- barium zinc arsenide (Ba₃Zn₂As₄) in C2/m, in the Ba₃Zn₂P₄ lattice: DFT (r2SCAN) mean distance to the nearest neighbour 2.742 Å, mean distance from the As site to its first shell of neighbours 2.523 Å
- PrZnGa intermetallic in P6₃/mmc: DFT (r2SCAN) (remark: has imaginary modes; without LO-TO splitting) highest zone-center phonon frequency 201 cm-1
- potassium gallium selenide (KGaSe₂) in C2/c: r2SCAN+rVV10 mean electron effective mass 0.25 m_e
- orthorhombic KAlO₂, -0.8% (001) biaxial strain: DFT (r2SCAN) energy relative to the unstrained cell 0.601 meV/atom, mean in-plane stress, positive in tension -0.855 GPa
- CaPtZn₂ intermetallic in P4/mmm: WC density of states within about 0.2 eV of the Fermi level 0.399 states/eV per atom
- Li2AgSnF8 in Cmmm, 119Sn Mössbauer spectrum: DFT (r2SCAN) isomer shift against CaSnO3 or SnO2 (Sn) -0.28 mm/s, quadrupole splitting (Sn) 0.59 mm/s, field gradient Vzz (Sn) -6.52 ×10²¹ V/m², field gradient's asymmetry (Sn) 0.73
- PdGeF₆ in R3̄, calculated at 600 K: DFT (r2SCAN) frequency below which heat is carried (50%) 45 cm-1, frequency below which heat is carried (90%) 105 cm-1
- HfTi2NiRh2Al3 in Amm2: DFT (r2SCAN) permittivity at 633 nm (ε1) 3.7, permittivity at 633 nm (ε2) 25